DFT results

With r2SCAN meta-GGA, we obtain for La3YIn in Cmcm a hyperbolic bandwidth of 0.00 eV and an interband ε_2 averaged over 800–2500 nm of 47.